Simulation summary

Q: What does r²SCAN give for the TiGa (001) surface (space group I4$_1$/amd) (9.6 Å thick film)?
A: The workfunction is 3.6 eV.

Q: What does r²SCAN give for LaIr$_2$P (space group P6$_2$22)?
A: The La 5d orbital occupancy per atom is 2.1, the barycentre of the filled part of the La 5d band referenced to the Fermi energy is -3.15 eV, the La 4f orbital occupancy per atom is 0.2, the barycentre of the filled part of the La 4f band referenced to the Fermi energy is -2.06 eV, the Ir 5d orbital occupancy per atom is 7.9 and the barycentre of the filled part of the Ir 5d band referenced to the Fermi energy is -3.06 eV.

Task: estimate the r²SCAN result for Sr$_3$Al$_2$Ge$_2$ (space group Immm).
Answer: K$_0$ 44 GPa

Q: What does DD-r²SCANH with spin-orbit coupling give for MgGa$_2$SnN$_4$ (space group Pc)?
A: The minimum direct energy gap less the fundamental gap with the dielectric-dependent hybrid DD-r²SCANH is 0.00 eV.

Task: estimate the r²SCAN result for Zr$_3$Pt$_2$CuAl$_3$ (space group P$\bar{6}$2m).
Answer: formation enthalpy -0.9 eV per atom

Q: What does r²SCAN with spin–orbit coupling give for p-type carriers in Ga$_7$Te$_{10}$ (space group R32) (remark: The undoped crystal's own electrons and holes change the coefficient by 10 μV/K or more up to 10¹⁹ per cm³ at 900 K, and the second set's often at heavier doping and lower temperature too. Those values hang on the gap, and on giving electrons and holes the same relaxation time. r2SCAN usually makes a gap too narrow. In the DFT code and without spin-orbit coupling, HSE06 gives these bands a gap of 1.58 eV)?
A: The maximum power factor per unit relaxation time (PF/τ) at 300 K is 4.9 ×10¹⁰ W/(m K² s), the maximum power factor per unit relaxation time (PF/τ) at 600 K is 5.9 ×10¹⁰ W/(m K² s) and the maximum power factor per unit relaxation time (PF/τ) at 900 K is 6.3 ×10¹⁰ W/(m K² s).

Task: estimate the r²SCAN result for Ra$_2$EuTeO$_6$ (space group Fm$\bar{3}$m).
Answer: formation enthalpy -2.5 eV per atom

Task: estimate the r²SCAN result for Cu$_2$C$_2$N$_3$H$_2$Br$_2$ (space group C2/c).
Answer: H 1s orbital occupancy per atom 0.7, occupied H 1s band center relative to the valence band maximum -7.92 eV, Br 4p orbital occupancy per atom 5.6 and occupied Br 4p band center relative to the valence band maximum -2.83 eV